Simulation summary

| crystal | symmetry | case | functional | remark | result | experiment |
|---|---|---|---|---|---|---|
| Ag2Sc2NpS6 | C2/m | - | HSE06 | - | calculated E_g (direct) 2.27 eV | - |
| Sr2Ca2Bi2Se | I4/mmm | electrons | HSE06 with spin–orbit coupling | - | 300 K Seebeck coefficient when doped to 1e+18 carriers per cubic centimeter -162 uV/K; 300 K Seebeck coefficient when doped to 1e+20 carriers per cubic centimeter -43 uV/K | - |
| YSbSe₃ | P2₁/m, monoclinic | Y-on-Sb antisite (YSb), Δμ at the growth limit of lowest defect ΔH_f | r²SCAN+rVV10 with HSE06 band edges | - | E_form (E_F at midgap) 0.07 eV | - |
| XeBr₂ | Cmmm, orthorhombic | - | r²SCAN+rVV10 | - | crystallographic density D_x 3.65 g cm⁻³; ΔE vs. competing phases 81 meV per atom; atomization energy per atom 0.96 eV atom⁻¹ | - |
| RbTlCl2F2 | Cmcm | - | r²SCAN+rVV10 | - | closest Tl–F contact distance 2.25 Å; closest Tl–Cl contact distance 2.43 Å; closest Rb–F contact distance 2.90 Å | - |
| Y3InN | Pm-3m | - | PET-OMat-S (machine-learned potential) | without LO-TO splitting | highest optical phonon frequency at Γ 401 cm^-1 | - |
| LaAg₁₀Al₂ | Fmmm, orthorhombic | - | r2SCAN | - | unscreened Drude ħω_p 4.44 eV; minimum unscreened plasma energy over polarizations 3.91 eV; first (lowest) plasmon energy 8.17 eV; plasmonic figure of merit −ε′/ε″ at 633 nm 1.1; solar absorptance at zero transmittance 26 %; daylight transmission at 10 nm thickness 32 % | - |
| La₄Ir₂F | Fd3̄m, cubic | - | r2SCAN | - | bulk modulus B 53 GPa | - |
| Y₅ScAl₄ | P4/mmm, tetragonal | - | r2SCAN | - | magnetic moment per atom 0.21 μ_B/atom | - |
| TiMn₂C | P4/nmm, tetragonal | - | r2SCAN | - | absorptive part of the interband relative permittivity at 0.5 eV 17; absorptive part of the interband relative permittivity at 0.75 eV 20; absorptive part of the interband relative permittivity at 1 eV 16; absorptive part of the interband relative permittivity at 1.25 eV 17; absorptive part of the interband relative permittivity at 1.5 eV 18; absorptive part of the interband relative permittivity at 2 eV 19 | - |
| Mn₂Fe₄Ni | R3̄m, rhombohedral | - | r2SCAN | - | calculated E_gap 0.00 eV | - |
| BaTa₂O₆ | P3̄1m, trigonal | +1.6% equibiaxial strain in (0001) | PBEsol | - | lowest ω_opt(Γ) (< 0 if imaginary) 23.39 cm^-1; directionally averaged lattice thermal conductivity κ_L at 300 K 3.162 W m-1 K-1; lattice thermal conductivity perpendicular to the c axis at 300 K 3.909 W m-1 K-1; κ_L,c(300 K) 1.666 W m-1 K-1; lattice thermal conductivity (κ_xx + κ_yy + κ_zz)/3 at 300 K with one isotope per element 3.165 W m-1 K-1 | - |
| LaSeCl | Pca2₁, orthorhombic | - | a learned potential, on a structure that the potential relaxed and DFT didn't | - | equilibrium volume V_0 from ML force field relaxation only (no DFT relaxation) 29.40 Å³/atom; ΔE_f with both energy and relaxation from an ML potential instead of DFT -2.473 eV atom⁻¹; MLIP energy above competing phases (MLIP-relaxed structure, no DFT relaxation) 91 meV per atom | - |
| K2ZrO3 | Pnma | - | r2SCAN | - | elastic stiffness C11 147 GPa; elastic stiffness C12 14.4 GPa; elastic stiffness C13 33.2 GPa; elastic stiffness C22 88.8 GPa; elastic stiffness C23 36.0 GPa; elastic stiffness C33 63.2 GPa | - |
| VCo₂Pt₃ | Cmmm, orthorhombic | - | r2SCAN | - | average Bader volume of V 9.1 Å³; average Bader volume of Co 10.4 Å³; average Bader volume of Pt 17.4 Å³ | - |
| Rb₃UNp₃S₈ | R3̄m, rhombohedral | - | r²SCAN+rVV10 shifted to the HSE06 gap | - | calculated onset energy in excess of the band gap E_g 0.00 eV; direct absorption edge (α = 10 μm⁻¹) 1.75 eV; optical absorption coefficient for vertical transitions at a wavelength of 589 nm 15 per μm; maximum theoretical PV efficiency for a 0.5-micrometer-thick absorber (direct absorption only) 32.9 % | - |
| Zr₃Pd₄Bi₄ | I4̄2m, tetragonal | - | r2SCAN | - | specific heat at constant volume at 298 K 0.172 J/(g K) | - |
| Sc₆In₂B | Fm3̄m, cubic | - | r2SCAN | - | principal component of the electric field gradient at the scandium site -5.52 ×10²¹ V/m²; EFG asymmetry parameter η at the Sc site 0.00; Sc quadrupolar coupling constant C_Q (absolute value) 29.3 MHz; highest NQR transition frequency for Sc 6.29 MHz; principal component of the electric field gradient at the indium site 0.00 ×10²¹ V/m²; principal component of the electric field gradient at the boron site 0.00 ×10²¹ V/m² | - |
| GdNHBr | P6₃mc, hexagonal | Mössbauer signal from 155Gd nuclei | r²SCAN+rVV10 | - | Gd Mössbauer isomer shift with respect to a source in SmPd₃ 0.47 mm/s; e²qQ for Gd 14.64 mm/s; principal component of the electric field gradient at the gadolinium site 33.3 ×10²¹ V/m²; EFG asymmetry parameter η at the Gd site 0.00 | - |
| Y₂O₃ glass | - | Au substituting for Y (AuY), site average | HSE06 | this method failed its lab check; a learned potential made the glass; only 3 of 6 sites gave a value | effective correlation energy U for charge state 0 1.63 eV | - |
| Nb₄AlC₃ MAX phase | - | - | r2SCAN | - | crystallographic density D_x 6.95 g cm⁻³; ΔE vs. competing phases 12 meV per atom; atomization energy per atom 7.17 eV atom⁻¹; total density of states (TDOS) at E_F 0.28 per eV per atom | density = 6.98 g/cm³ |
| ordered PbSnSe₁.₅Te₀.₅ | Cm, monoclinic | - | HISS | doubtful | hole effective mass m_h* harmonically averaged over directions 0.594 mₑ | - |
| C₁₇H₁₅NO₃ | P1̄, triclinic | - | r²SCAN+rVV10 | - | principal component of the electric field gradient at the nitrogen site -9.90 ×10²¹ V/m²; EFG asymmetry parameter η at the N site 0.23; N quadrupolar coupling constant C_Q (absolute value) 4.89 MHz; highest NQR transition frequency for N 3.95 MHz | - |
| BaRu₄P₁₂ | Im3̄, cubic | - | r2SCAN | - | superconducting transition temperature for μ* = 0.10 0.00 K; superconducting transition temperature for μ* = 0.16 0.00 K | - |